DFT results

Q: What does DFT-PBE give for CaWO4 in I41/a?
A: The cell volume (Z = 4) is 325.0 Å³.

Task: estimate the DFT-HSE06 result for CaHfF6 in P-31c.
Answer: cell volume 291.2 Å³ and number of atoms in the cell 16

Task: estimate the PET-OMat-S (machine-learned potential) result for WMoIr2Co4 in Amm2.
Answer: cell volume 204.3 Å³ and number of atoms in the cell 16

Task: estimate the PBE+D3 result for ε-indium monoselenide.
Answer: cell volume 239.9 Å³, number of atoms in the cell 8 and volume per atom 29.98 Å³

Task: estimate the DFT-r2SCAN result for K6VSbTe3 in P6_3mc.
Answer: cell volume 883.1 Å³ and number of atoms in the cell 22

Q: What does DFT-r2SCAN give for TiPdSi in P-62m?
A: The cell volume (Z = 3) is 132.8 Å³.

Q: What does DFT-PBEsol give for MnMg2S3 in I-4m2?
A: The cell volume is 258.6 Å³ and the number of atoms in the cell is 12.

Task: estimate the r2SCANh result for Ca7MgTi16O40 in Fmm2.
Answer: cell volume 3236 Å³ and number of formula units Z 4

Q: What does HISS give for ZrSi4C2Ge3 in Imm2?
A: The cell volume is 335.6 Å³ and the number of formula units Z is 2.

Q: What does MACE-MPA-0+D3(BJ) (machine-learned potential) give for BaBiO2Br in I4mm?
A: The cell volume (Z = 2) is 227.6 Å³.

Task: estimate the r2SCAN+rVV10 result for K2TbErSe4 in P2/m.
Answer: cell volume (Z = 1) 226.1 Å³ and volume per atom 28.26 Å³

Q: What does DFT-r2SCAN give for Nb4W3 in Fmmm?
A: The cell volume (Z = 4) is 475.2 Å³.